Calculated properties

We ran r²SCAN+rVV10 on GeH<sub>2</sub>At<sub>2</sub> (No. 12) and found that its electron effective mass is 0.25 m_0.